{"formula": "AgCu5F12", "sg": "P-1", "xc": "r2SCAN and HSE06", "electronic permittivity": 2.68, "ionic permittivity": 2.84, "refractive index": 1.64, "birefringence": 0.166, "reflectance below the gap": 0.058, "electronic polarisability [Å³ per formula unit]": 18.6}
{"formula": "Ti6ZnTe2", "sg": "P-62m", "xc": "SCAN", "volume [Å³ per atom]": 17.7}
{"formula": "Co2GaGe", "sg": "Fm-3m", "xc": "PBEsol+DMFT", "largest lasting moment of a d shell in the paramagnet [μB]": 0.351, "largest instantaneous moment of a d shell [μB]": 1.375, "mass enhancement of the quasiparticles": 1.655}
{"formula": "RbPbInCl6", "sg": "P-31c", "xc": "r2SCAN+rVV10", "elastic constant (C11) [GPa]": 32.6, "elastic constant (C12) [GPa]": 25.2, "elastic constant (C13) [GPa]": 12.5, "elastic constant (C33) [GPa]": 12.1, "elastic constant (C44) [GPa]": 8.4, "elastic constant (C15) [GPa]": 3.6}
{"formula": "ordered Sn2Se0.5S2.5", "sg": "C2/m", "case": "119Sn Mössbauer resonance", "xc": "r2SCAN+rVV10", "mean isomer shift against CaSnO3 or SnO2 [mm/s]": 2.44}
{"formula": "Sr3PaPu2N6", "sg": "C2/m", "xc": "r2SCAN", "nearest neighbours (Pa–N) [Å]": 2.33, "nearest neighbours (Pu–N) [Å]": 2.42, "nearest neighbours (Sr–N) [Å]": 2.69}
{"formula": "alpha-quartz germanium dioxide", "case": "Si_Ge-v_Ge complex", "xc": "HSE06", "remark": "Si_Ge–v_Ge(-4) may not be converged; Si_Ge–v_Ge can rearrange into a lower defect", "net spin moment (charge -4) [μB]": 0}
{"formula": "TaPt2", "sg": "I4/mmm", "case": "(001) surface, 16.8 Å film", "xc": "HSEsol", "density of states within about 0.2 eV of the Fermi level [states/eV per atom]": 0.344}
{"formula": "Na2Au2SnPbO4", "sg": "C2", "xc": "PBEsol", "volume [Å³ per atom]": 16.2}
{"formula": "MoSTe/MoxW1−xS2 (x = 0.25) heterobilayer", "xc": "r2SCAN+rVV10 with HSE06 band edges", "remark": "this method failed a lab check: barrier for holes", "hole barrier from the lower sheet into the upper [eV]": -1.164}
{"formula": "Ti2W7Sn", "sg": "P4/mmm", "xc": "r2SCAN", "volume [Å³ per atom]": 16.3}
{"formula": "FePt6Zn", "sg": "P4/mmm", "xc": "vdW-DF-C09", "density of states within about 0.2 eV of the Fermi level [states/eV per atom]": 0.764, "spin polarisation near the Fermi level [%]": -1.78, "largest spin moment on one atom [μB]": 3.121}
{"formula": "LiHoS2", "sg": "R-3m", "xc": "r2SCAN", "electrons per atom (filled shells, Ho 5d)": 1.8, "electrons per atom (filled shells, S 3p)": 4.9, "band centre from the valence band top (filled shells, S 3p) [eV]": -1.81}
{"formula": "Zr5Ge3", "sg": "P63/mcm", "xc": "r2SCAN", "highest mode slope [cm-1/GPa]": 3.5, "highest mode Gruneisen parameter": 1.49, "least Gruneisen parameter of modes from 50 cm-1": 0.4, "bulk modulus [GPa]": 128}
{"formula": "cobalt disulfide(100) slab", "sg": "Pa-3", "xc": "r2SCAN", "work function [eV]": 4.75}
{"formula": "RbScZnBr4Cl2", "sg": "C2", "xc": "HSE06", "mean distance from Br to its 2 nearest neighbours [Å]": 2.641, "mean distance from Cl to its 2 nearest neighbours [Å]": 2.500}
{"formula": "Ag8SiS6", "sg": "Pmn2_1", "xc": "r2SCAN shifted to the HSE06 gap", "theoretical onset above band gap [eV]": 0.07, "onset of direct absorption at 10 per μm [eV]": 2.88, "direct absorption at 589 nm [per μm]": 5.8, "efficiency of an ideal solar cell 0.5 μm thick by direct absorption [%]": 30.7}
{"formula": "CuTh2(PO4)3", "sg": "C2/c", "xc": "r2SCAN", "electron density of states mass [m_e]": 3.5, "effective density of conduction states at 300 K [per cm³]": 1.7e+20, "distance to the next conduction band [eV]": 0.01, "hole mass [m_e]": 4.8, "hole density of states mass [m_e]": 7.1, "effective density of valence states at 300 K [per cm³]": 4.7e+20}
{"formula": "Hf2TeS6", "sg": "C2/m", "case": "electrons as charge carriers", "xc": "HSE06 + spin-orbit coupling", "highest power factor over relaxation time (with a coefficient of at least 100 microvolt per K, 600 K) [×10¹⁰ W/(m K² s)]": 17}
{"formula": "Ca3Pd2Ag7", "sg": "C2/m", "case": "neutral point defect H_i, 36-atom cell", "xc": "HISS", "density of states within about 0.4 eV of the Fermi level [states/eV per atom]": 0.304}
{"formula": "ordered MgGa0.5Al0.5", "sg": "P4/mmm", "xc": "r2SCAN", "permittivity at 633 nm (ε1)": -22, "permittivity at 633 nm (ε2)": 36}
{"formula": "Zr2Ir3Si5", "sg": "Ibam", "xc": "r2SCAN", "states at the Fermi level per eV per atom of its element (Zr 4d)": 0.49, "states at the Fermi level per eV per atom of its element (Ir 5d)": 0.17, "states at the Fermi level per eV per atom of its element (Si 3p)": 0.092}
{"formula": "double perovskite Ca2CrSbO6", "xc": "HSE06", "theoretical least direct gap [eV]": 3.61, "theoretical band gap with spin-orbit coupling [eV]": 3.58}
{"formula": "Ba3Ca4Ag4", "sg": "Immm", "xc": "r2SCAN", "formation energy [eV per atom]": -0.18}